DFT results

RhAl3S6 (rhodium aluminum sulfide) (space group R-3), (11-20) slab, 12.0 Å film / HISS / calculated VBM–CBM gap: 2.08 eV
Ti3GeO8 (space group P2/m) / DFT-HSE06 / calculated VBM–CBM gap: 3.19 eV
Ba3YSn2O9 (barium yttrium tin oxide) (space group P-3m1) / DFT-HSE06 / calculated VBM–CBM gap: 0.00 eV
BaLa2In2Se7 (barium lanthanum indium selenide) (space group Pbam), on the r2SCAN+rVV10 structure / an optimally tuned hybrid with spin-orbit coupling / calculated VBM–CBM gap: 1.76 eV